First-principles data

Within r2SCAN, the (112) surface plane of Al3CuPr (I4mm, #107) (outermost layer Cu, subsurface PrAl2 and, on the other side, outermost layer Al, subsurface PrAl2) is found to have an average surface formation energy of 1.34 J m-2 and an average tensile surface stress (τ11 + τ22)/2 of 0.8 N/m.
Within r2SCAN+rVV10, the (100) surface plane of inverse perovskite PbBa3O (outermost layer half a layer of Ba2O, subsurface BaPb) is found to have a specific surface energy of 0.70 J m-2.
Within r2SCAN, amorphous Hf0.7Ta0.3O2.15 in contact with Si (remark: a learned potential made the glass; this method failed its lab check) is found to have a dielectric film density of 8.324 g/cc and a gate dielectric optical permittivity ε_opt of 4.123.
Within r2SCAN, Zn6Ag5Pt (Immm, #71) is found to have a mean atoms-in-molecules (AIM) basin volume for Pt of 20.5 Å³, a mean atoms-in-molecules (AIM) basin volume for Ag of 17.6 Å³ and a mean atoms-in-molecules (AIM) basin volume for Zn of 12.5 Å³.
C18H16BrS8 (P-1, #2) was studied in r2SCAN+rVV10, where its hyperbolic spectral bandwidth Δ(ħω) equals 0.24 eV and its average interband ε₂ between 800 and 2500 nm equals 0.29.
a Fm-3m RbI (100)/P21 HfZrO4 (001) [ferroelectric hafnia (100)] junction was studied in r2SCAN+rVV10 with HSE06 band edges, where its VBO (RbI − HfZrO4) equals 1.40 eV and its CBO (RbI − HfZrO4) equals 0.28 eV.
SnMoNb2 (P42/mmc, #131) was studied in r2SCAN, where its superconducting energy gap equals 0.53 meV, its superconducting gap spread equals 76 %, its superconducting London penetration depth equals 110 nm, its coherence length equals 68 nm, its Sommerfeld constant γ including the electron-phonon factor (1 + λ) equals 7.3 mJ/(K² mol of formula units) and its spin-summed Fermi-level DOS equals 0.48 per eV per atom.
HgBaSiS4 (Ama2, #40) was studied in r2SCAN + spin-orbit coupling, where its valence-band spin splitting equals 0.00 meV, its spin splitting ΔCB equals 0.00 meV and its spin-splitting parameter α of the conduction band equals 0.09 eV Å.
Ti4NiSb2 (I4/mcm) was studied in r2SCAN, where its electronic DOS at the Fermi energy equals 0.51 per eV per atom.
The (103) surface plane of CdCuAgSiTe4 (I-4, #82) (outermost layer Te, subsurface Si, from the bulk band edges) was studied in HSE06, where its surface ionization energy equals 5.31 eV.
Within r2SCAN+U, TiMg30CaO32 (P4/mmm, #123) (remark: the magnetic order is undecided) is found to have a total magnetic moment per atom of 0.03 μB/atom.
Within r2SCAN+rVV10, P63mc Ru7B3 (11-20) on top of P63mc BeO (11-20) (remark: this method failed a lab check: work of separation) is found to have a work of separation of 1.26 J m-2.